Calculated properties

| crystal | space group | method | quadrupole coupling size (Sb) [MHz] | highest NQR line (Sb) [MHz] |
|---|---|---|---|---|
| Al1 Ba4 O8 Sb1 | Cmmm | DFT-r2SCAN | 76.5 | 22.9 |